DFT results

PET-MAD-S 1.6 (machine-learned potential) run on zirconium vanadium nitride ZrV3N4 (I4/mmm, No. 139) finished: unit-cell volume (16 atoms) = 154.4 Å³
r2SCAN+rVV10 run on cesium calcium arsenide CsCaAs (Pnma, No. 62) finished: unit-cell volume = 398.9 Å³, number of atoms in the cell = 12